Simulation summary

crystal, space group, theory, result
Y₈CP₃S₄, R-3m, r²SCAN, E_hull 23 meV/atom; cohesive energy 5.89 eV atom⁻¹; DOS(EF) 0.29 per eV per atom; bare Sommerfeld coefficient 11.0 mJ/(mol K²); ρ_calc 4.59 g/cm3
Mg₂Fe₃P, R-3m, r²SCAN, E_hull 183 meV/atom; cohesive energy 3.63 eV atom⁻¹; DOS(EF) 0.67 per eV per atom; bare Sommerfeld coefficient 9.42 mJ/(mol K²); ρ_calc 5.04 g/cm3
LaNi₄Si, Cmmm, r²SCAN, E_hull 0.0 meV/atom; cohesive energy 5.04 eV atom⁻¹; DOS(EF) 0.64 per eV per atom; bare Sommerfeld coefficient 9.12 mJ/(mol K²); ρ_calc 7.87 g/cm3
Sc₃GeN, P4/mbm, r²SCAN, E_hull 72 meV/atom; cohesive energy 5.45 eV atom⁻¹; DOS(EF) 0.56 per eV per atom; bare Sommerfeld coefficient 6.55 mJ/(mol K²); ρ_calc 4.45 g/cm3
TiSbS₂, C2/c, r²SCAN, E_hull 89 meV/atom; cohesive energy 4.32 eV atom⁻¹; DOS(EF) 0.51 per eV per atom; bare Sommerfeld coefficient 4.76 mJ/(mol K²); ρ_calc 4.61 g/cm3; formation energy with SOC -1.034 eV atom⁻¹
SrCu₅Ge₂, Immm, r²SCAN, E_hull 109 meV/atom; cohesive energy 3.77 eV atom⁻¹; DOS(EF) 0.36 per eV per atom; bare Sommerfeld coefficient 6.88 mJ/(mol K²); ρ_calc 7.08 g/cm3
FeRh4Zn2Ge, P4/mmm, r²SCAN, E_hull 2 meV/atom; cohesive energy 4.65 eV atom⁻¹; DOS(EF) 0.17 per eV per atom; bare Sommerfeld coefficient 3.28 mJ/(mol K²); ρ_calc 10.46 g/cm3
Ti₃C₂P, P6₃/mmc, r²SCAN, E_hull 1 meV/atom; cohesive energy 6.53 eV atom⁻¹; DOS(EF) 0.38 per eV per atom; bare Sommerfeld coefficient 5.40 mJ/(mol K²); ρ_calc 4.68 g/cm3
ScCo2P2, P-3m1, r²SCAN, E_hull 66 meV/atom; cohesive energy 4.98 eV atom⁻¹; DOS(EF) 0.61 per eV per atom; bare Sommerfeld coefficient 7.20 mJ/(mol K²); ρ_calc 5.37 g/cm3
Ti₃Ir₂Sn₃, P-62m, r²SCAN, E_hull 79 meV/atom; cohesive energy 5.32 eV atom⁻¹; DOS(EF) 0.57 per eV per atom; bare Sommerfeld coefficient 10.80 mJ/(mol K²); ρ_calc 10.29 g/cm3; formation energy with SOC -0.551 eV atom⁻¹
Mg₇Cu₂Ga₂, C2/m, r²SCAN, E_hull 79 meV/atom; cohesive energy 2.38 eV atom⁻¹; DOS(EF) 0.33 per eV per atom; bare Sommerfeld coefficient 8.6 mJ/(mol K²); ρ_calc 3.54 g/cm3
tricopper silicide (Cu3Si), Pm-3m, r²SCAN, E_hull 36 meV/atom; cohesive energy 4.13 eV atom⁻¹; DOS(EF) 0.27 per eV per atom; bare Sommerfeld coefficient 2.52 mJ/(mol K²); ρ_calc 7.81 g/cm3
Hf2GeP, P63/mmc, r²SCAN, E_hull 22 meV/atom; cohesive energy 6.04 eV atom⁻¹; DOS(EF) 0.54 per eV per atom; bare Sommerfeld coefficient 5.12 mJ/(mol K²); ρ_calc 10.03 g/cm3; formation energy with SOC -1.042 eV atom⁻¹
V₄CAs₂, Pbam, r²SCAN, E_hull 44 meV/atom; cohesive energy 5.17 eV atom⁻¹; DOS(EF) 0.54 per eV per atom; bare Sommerfeld coefficient 8.96 mJ/(mol K²); ρ_calc 6.65 g/cm3
Ca2PdZn7, P-4m2, r²SCAN, E_hull 48 meV/atom; cohesive energy 2.18 eV atom⁻¹; DOS(EF) 0.38 per eV per atom; bare Sommerfeld coefficient 9.0 mJ/(mol K²); ρ_calc 5.80 g/cm3
NbRh6Zn5, Cmmm, r²SCAN, E_hull 0.0 meV/atom; cohesive energy 4.42 eV atom⁻¹; DOS(EF) 0.37 per eV per atom; bare Sommerfeld coefficient 10.4 mJ/(mol K²); ρ_calc 10.47 g/cm3
Tb2NiAs2, P63/mmc, r²SCAN, E_hull 28 meV/atom; DOS(EF) 0.23 per eV per atom; bare Sommerfeld coefficient 2.75 mJ/(mol K²); ρ_calc 8.44 g/cm3
K₂NaSnAs₂, Ibam, r²SCAN+rVV10, E_hull 83 meV/atom; cohesive energy 2.60 eV atom⁻¹; DOS(EF) 0.26 per eV per atom; bare Sommerfeld coefficient 3.66 mJ/(mol K²); ρ_calc 3.44 g/cm3; formation energy with SOC -0.502 eV atom⁻¹
Ag₂In₅, I4/mmm, r²SCAN, E_hull 70 meV/atom; cohesive energy 2.52 eV atom⁻¹; DOS(EF) 0.38 per eV per atom; bare Sommerfeld coefficient 6.23 mJ/(mol K²); ρ_calc 8.03 g/cm3
CaCo₆Sb₄, P-6m2, r²SCAN, E_hull 241 meV/atom; cohesive energy 3.70 eV atom⁻¹; DOS(EF) 0.37 per eV per atom; bare Sommerfeld coefficient 9.5 mJ/(mol K²); ρ_calc 8.09 g/cm3; formation energy with SOC -0.008 eV atom⁻¹
Ba₆BiPo₂I₃, C2/m, r²SCAN+rVV10, E_hull 0.0 meV/atom; cohesive energy 3.79 eV atom⁻¹; DOS(EF) 0.38 per eV per atom; bare Sommerfeld coefficient 10.7 mJ/(mol K²); ρ_calc 5.74 g/cm3; formation energy with SOC -1.653 eV atom⁻¹
LaAu2In2, P4/nmm, r²SCAN, E_hull 20 meV/atom; cohesive energy 3.79 eV atom⁻¹; DOS(EF) 0.55 per eV per atom; bare Sommerfeld coefficient 6.50 mJ/(mol K²); ρ_calc 10.45 g/cm3; formation energy with SOC -0.697 eV atom⁻¹
Mg₄TaPd₁₅, P4/mmm, r²SCAN, E_hull 16 meV/atom; cohesive energy 4.30 eV atom⁻¹; DOS(EF) 0.73 per eV per atom; bare Sommerfeld coefficient 34.6 mJ/(mol K²); ρ_calc 10.24 g/cm3; formation energy with SOC -0.487 eV atom⁻¹
TiNb2Al2, P4/mbm, r²SCAN, E_hull 65 meV/atom; cohesive energy 5.27 eV atom⁻¹; DOS(EF) 0.69 per eV per atom; bare Sommerfeld coefficient 8.20 mJ/(mol K²); ρ_calc 5.62 g/cm3